| Crystal | Symmetry | Functional | Remark | B/G | Longitudinal speed of sound [km s⁻¹] | Shear-wave speed c_s [km s⁻¹] | Mean sound speed [km s⁻¹] | θ_D [K] | κ_L,min [W/(m·K)] |
|---|---|---|---|---|---|---|---|---|---|
| Zn2PtO4 | P4322 | DFT-r2SCAN | - | 3.02 | 5.57 | 2.67 | 3.00 | 400 | 1.2 |
| orthorhombic Mg-Zr-Al compound Mg₁₄ZrAl | Amm2 | DFT-r2SCAN | metallic, and in good metals electrons carry most of the heat | 2.28 | 5.78 | 3.04 | 3.40 | 362 | 0.84 |
| Ca2RhCuIn | Imm2 | DFT-r2SCAN | metallic, and in good metals electrons carry most of the heat | 2.39 | 4.26 | 2.21 | 2.47 | 262 | 0.61 |
| rhombohedral La₈PSe₄S₃ | R3̄m | r²SCAN+rVV10 | metallic, and in good metals electrons carry most of the heat | 1.89 | 4.74 | 2.64 | 2.94 | 292 | 0.62 |
| rhombohedral Co-Ni compound CoNi | R3̄m | DFT-r2SCAN | metallic, and in good metals electrons carry most of the heat | 2.25 | 6.23 | 3.29 | 3.68 | 498 | 1.5 |
| monoclinic barium gold phosphide Ba₂AuP₃ | P2₁/c | r²SCAN+rVV10 | - | 1.85 | 4.00 | 2.24 | 2.49 | 252 | 0.54 |
| monoclinic C₅H₁₀Br₂O₂ | P2₁/c | r²SCAN+rVV10 | - | 2.01 | 3.24 | 1.77 | 1.97 | 270 | 0.80 |
| YFeSi2 | P21/m | DFT-r2SCAN | metallic, and in good metals electrons carry most of the heat | 1.45 | 6.52 | 3.90 | 4.32 | 508 | 1.2 |
| monoclinic Mg(ClO₃)₂·2H₂O | P2₁/c | r²SCAN+rVV10 | - | 1.70 | 4.42 | 2.54 | 2.82 | 381 | 1.1 |
| AgNiInF6 | P-31c | r²SCAN+U | - | 3.32 | 3.81 | 1.77 | 1.99 | 243 | 0.69 |
| GaCl2 | Pnna | r²SCAN+rVV10 | - | 2.26 | 2.99 | 1.58 | 1.76 | 177 | 0.39 |
| cubic nickel cobalt sulfide NiCo₄S₈ | F4̄3m | DFT-r2SCAN | metallic, and in good metals electrons carry most of the heat | 1.76 | 5.38 | 3.06 | 3.40 | 406 | 1.0 |
| monoclinic magnesium tantalum nitride Mg₂TaN₃ | C2/m | DFT-r2SCAN | - | 1.34 | 7.42 | 4.54 | 5.01 | 684 | 1.9 |
| triclinic CaMnP₂O₇ (calcium manganese pyrophosphate) | P1̄ | r²SCAN+U | - | 1.77 | 5.99 | 3.40 | 3.78 | 494 | 1.4 |
| orthorhombic K-Ag-Bi compound K₂AgBi | Cmcm | r²SCAN+rVV10 | - | 2.03 | 2.59 | 1.41 | 1.57 | 143 | 0.28 |
| tetragonal Hf-Ru-Zn compound HfRu₂Zn | P4/mmm | DFT-r2SCAN | metallic, and in good metals electrons carry most of the heat | 2.19 | 5.18 | 2.76 | 3.08 | 371 | 0.97 |
| La8Rh5Ag | I-4 | DFT-r2SCAN | metallic, and in good metals electrons carry most of the heat | 3.72 | 3.17 | 1.41 | 1.59 | 158 | 0.37 |
| rhombohedral Y-Mg-Pt-Ga compound YMgPt₄Ga₂ | R3̄m | DFT-r2SCAN | metallic, and in good metals electrons carry most of the heat | 3.16 | 3.96 | 1.87 | 2.10 | 243 | 0.65 |
| monoclinic calcium chromium fluoride Ca₂CrF₆ | P2₁/c | r²SCAN+U | - | 2.80 | 4.54 | 2.23 | 2.51 | 294 | 0.78 |
| orthorhombic La₄AsP₂N | Cmcm | r²SCAN+rVV10 | - | 2.03 | 4.55 | 2.48 | 2.77 | 274 | 0.58 |
| ScIr2Si | Cmcm | DFT-r2SCAN | metallic, and in good metals electrons carry most of the heat | 2.71 | 5.10 | 2.54 | 2.85 | 342 | 0.92 |
| orthorhombic Zr-Ti-Co compound ZrTiCo₁₁ | Imm2 | DFT-r2SCAN | metallic, and in good metals electrons carry most of the heat | 2.37 | 6.00 | 3.12 | 3.49 | 452 | 1.3 |
| orthorhombic barium bismuth sulfide BaBi₂S₄ | Cmcm | r²SCAN+rVV10 | - | 2.40 | 3.97 | 2.06 | 2.30 | 228 | 0.50 |
| orthorhombic La-Mg-Sn compound La₃Mg₂Sn | Cmmm | DFT-r2SCAN | metallic, and in good metals electrons carry most of the heat | 2.08 | 3.55 | 1.92 | 2.14 | 203 | 0.41 |
| monoclinic SnNiSbO₆ | C2/c | r²SCAN+U | - | 2.06 | 6.13 | 3.33 | 3.71 | 490 | 1.4 |
| monoclinic lanthanum niobium oxide LaNb₂O₆ | C2/m | DFT-r2SCAN | metallic, and in good metals electrons carry most of the heat | 2.19 | 6.28 | 3.35 | 3.74 | 459 | 1.2 |
| Ca3PdCu | P21/m | DFT-r2SCAN | metallic, and in good metals electrons carry most of the heat | 2.58 | 3.91 | 1.98 | 2.22 | 223 | 0.50 |
| tetragonal Y-Mg-Pd compound YMg₃Pd₄ | P4/mmm | DFT-r2SCAN | metallic, and in good metals electrons carry most of the heat | 2.90 | 4.53 | 2.20 | 2.47 | 285 | 0.74 |
| rhombohedral ordered SrMg₁.₅Zn₀.₅ | R3̄m | DFT-r2SCAN | metallic, and in good metals electrons carry most of the heat | 1.66 | 4.19 | 2.42 | 2.69 | 261 | 0.53 |
| rhombohedral Zr-V-Mn compound Zr₂VMn₃ | R3̄m | DFT-r2SCAN | metallic, and in good metals electrons carry most of the heat | 1.31 | 5.16 | 3.17 | 3.50 | 408 | 0.98 |
| monoclinic Sr-Ag-Zn compound Sr₃Ag₄Zn₂ | C2/m | DFT-r2SCAN | metallic, and in good metals electrons carry most of the heat | 2.58 | 3.28 | 1.66 | 1.86 | 186 | 0.42 |
| orthorhombic sodium silver sulfide Na₃AgS₂ | Ibam | DFT-r2SCAN | - | 2.14 | 4.24 | 2.27 | 2.54 | 265 | 0.60 |